{"formula": "Bi2SnSe5", "sg": "P1", "xc": "optB88-vdW", "volume of the conventional unit cell (8 atoms) [Å³]": 274.6, "volume per atom [Å³]": 34.33}
{"formula": "rock-salt cesium chloride", "sg": "Fm-3m, No. 225", "xc": "PBEsol", "cell volume (8 atoms) [Å³]": 328.5}
{"formula": "tetragonal BrLaO2Pb", "sg": "I4mm, No. 107", "xc": "r2SCAN", "unit cell volume (10 atoms) [Å³]": 223.4}
{"formula": "Ba6Sr3Mg", "sg": "P21/m", "xc": "r2SCAN", "volume of the unit cell (20 atoms) [Å³]": 1148}
{"formula": "monoclinic zirconium tetrachloride", "sg": "P2/c, No. 13", "xc": "optB88-vdW", "unit cell volume [Å³]": 269.9, "number of formula units Z": 2, "volume per atom [Å³]": 26.99}
{"formula": "monoclinic Np2PaRb2S6", "sg": "C2/m, No. 12", "xc": "r2SCAN+rVV10", "volume of the unit cell (Z = 2) [Å³]": 677.8, "volume per atom [Å³]": 30.81}
{"formula": "monoclinic GaIn3N2Sb2", "sg": "Pm, No. 6", "xc": "r2SCAN+rVV10", "unit cell volume (8 atoms) [Å³]": 166.7}
{"formula": "NbW", "sg": "P4/nmm", "xc": "LDA", "cell volume (4 atoms) [Å³]": 64.32}
{"formula": "monoclinic Ag4As3Zr", "sg": "P21/m, No. 11", "xc": "r2SCAN+rVV10", "unit-cell volume (Z = 10) [Å³]": 1471, "volume per atom [Å³]": 18.39}
{"formula": "PaBrCl3", "sg": "C2/m", "xc": "r2SCAN+rVV10", "unit cell volume [Å³]": 548.2, "number of atoms in the cell": 20}
{"formula": "C15 HfZn2", "xc": "CHGNet 0.3.0 (machine-learned potential)", "unit-cell volume [Å³]": 398.4, "number of formula units Z": 8}
{"formula": "Si6Ge3CSn2", "sg": "P1", "xc": "PBEsol", "unit cell volume (Z = 1) [Å³]": 246.2}